Computed values

Within PBEsol, Zr2Hf2O in No. 123 is found to have a unit cell volume (5 atoms) of 89.45 Å³ and a volume per atom of 17.89 Å³.

PbAgBr3 in No. 6 was studied in PBEsol, where its conventional cell volume (5 atoms) equals 178.7 Å³ and its volume per atom equals 35.74 Å³.